{"formula": "MoMn₂CaBa₄O₁₂", "sg": "R3m", "xc": "r2SCAN+U", "vibrational contribution to the entropy at 50 K [J/(mol K)]": 52, "vibrational contribution to the entropy at 100 K [J/(mol K)]": 152, "vibrational contribution to the entropy at 200 K [J/(mol K)]": 334, "vibrational contribution to the entropy at 298 K [J/(mol K)]": 480, "vibrational contribution to the entropy at 600 K [J/(mol K)]": 786, "vibrational contribution to the entropy at 1000 K [J/(mol K)]": 1030}
{"formula": "SnGe₂SiO₈", "sg": "Cmmm", "xc": "PET-OMAD-S (machine-learned potential)", "frequency of the lowest Γ-point optical mode (negative values denote imaginary frequencies) [cm-1]": 130.1, "average linear thermal expansion coefficient at 300 K [10⁻⁶/K]": 5.602, "Grüneisen parameter at 300 K": 1.246, "heat capacity at 300 K under constant pressure [J/(mol K)]": 207.5, "entropy at 298.15 K [J/(mol K)]": 168.8}
{"formula": "MgBe2Te3", "sg": "Cc", "xc": "PBEsol", "frequency of the lowest Γ-point optical mode (negative values denote imaginary frequencies) [cm-1]": 53.28, "mean electronic dielectric constant ε∞": 7.002, "average linear thermal expansion coefficient at 300 K [10⁻⁶/K]": 6.734, "Grüneisen parameter at 300 K": 0.717, "heat capacity at 300 K under constant pressure [J/(mol K)]": 131.16, "entropy at 298.15 K [J/(mol K)]": 183.96}
{"formula": "Ba₃OSe₂", "sg": "C2/c", "xc": "r2SCAN+rVV10", "vibrational contribution to the entropy at 50 K [J/(mol K)]": 51.0, "vibrational contribution to the entropy at 100 K [J/(mol K)]": 117.0, "vibrational contribution to the entropy at 200 K [J/(mol K)]": 204.0, "vibrational contribution to the entropy at 298 K [J/(mol K)]": 260.4, "vibrational contribution to the entropy at 600 K [J/(mol K)]": 362.4, "vibrational contribution to the entropy at 1000 K [J/(mol K)]": 438.0}
{"formula": "AgIn2 with Pt on 4 of 8 Ag sites", "xc": "r²SCAN", "remark": "it fails the test of stability", "volume change relative to the constituent elements [%]": -6.93, "heat of formation (ΔH_form) [eV/atom]": -0.266, "energy relative to competing phases [eV/atom]": 0.060}
{"formula": "CrB-type molybdenum monoboride (MoB)", "case": "+3.6% biaxial strain in the (100) plane", "xc": "PBEsol+DMFT", "Sommerfeld coefficient [mJ/(mol K²)]": 2.622, "lab value": "unstrained MoB (phase not stated): Sommerfeld coefficient 2.32 mJ/(mol K²)"}
{"formula": "La₃Sb₂S", "sg": "Immm", "xc": "r2SCAN+rVV10", "energy above hull (E_hull) [meV atom⁻¹]": 37, "E_coh [eV/atom]": 5.36, "DOS(EF) [per eV per atom]": 0.34, "unrenormalized Sommerfeld coefficient γ0 [mJ/(mol K²)]": 4.86, "mass per unit volume [g/cm³]": 6.06, "ΔHf (incl. SOC) [eV/atom]": -1.801}
{"formula": "Ba2SrIn", "sg": "P4mm", "xc": "r²SCAN", "energy above hull (E_hull) [meV atom⁻¹]": 49, "E_coh [eV/atom]": 2.37, "DOS(EF) [per eV per atom]": 0.37, "unrenormalized Sommerfeld coefficient γ0 [mJ/(mol K²)]": 3.52, "mass per unit volume [g/cm³]": 3.97}
{"formula": "FeIrBr₆ (iron iridium bromide)", "sg": "P3̄1c", "xc": "r2SCAN+U+rVV10", "vibrational contribution to the entropy at 50 K [J/(mol K)]": 47.2, "vibrational contribution to the entropy at 100 K [J/(mol K)]": 123.2, "vibrational contribution to the entropy at 200 K [J/(mol K)]": 237.6, "vibrational contribution to the entropy at 298 K [J/(mol K)]": 312.0, "vibrational contribution to the entropy at 600 K [J/(mol K)]": 448.0, "vibrational contribution to the entropy at 1000 K [J/(mol K)]": 549.6}
{"formula": "Ca₃La₅Te₈ (calcium lanthanum telluride)", "sg": "R3̄m", "xc": "r2SCAN+rVV10", "energy above hull (E_hull) [meV atom⁻¹]": 35, "E_coh [eV/atom]": 4.83, "DOS(EF) [per eV per atom]": 0.47, "unrenormalized Sommerfeld coefficient γ0 [mJ/(mol K²)]": 17.6, "mass per unit volume [g/cm³]": 5.78, "ΔHf (incl. SOC) [eV/atom]": -1.832}
{"formula": "PbTaF7", "sg": "P21/m", "xc": "r²SCAN", "heat capacity at constant volume (50 K) [J/(mol K)]": 56.7, "heat capacity at constant volume (100 K) [J/(mol K)]": 100.8, "heat capacity at constant volume (200 K) [J/(mol K)]": 160.2, "heat capacity at constant volume (298 K) [J/(mol K)]": 188.1, "heat capacity at constant volume (600 K) [J/(mol K)]": 214.2, "heat capacity at constant volume (1000 K) [J/(mol K)]": 220.5}
{"formula": "ScAl₃B₈ (scandium aluminum boride)", "sg": "P6/mmm", "xc": "PET-OMAD-S (machine-learned potential)", "average linear thermal expansion coefficient at 300 K [10⁻⁶/K]": 9.757, "Grüneisen parameter at 300 K": 1.732, "heat capacity at 300 K under constant pressure [J/(mol K)]": 192.2, "entropy at 298.15 K [J/(mol K)]": 141.4}